First-principles data

According to PBEsol+SOC, trigonal ZrVNbN3 (space group P3m1, #156) (constrained to the ZrTiNbN3 lattice) has a theoretical band gap of 0.0 eV.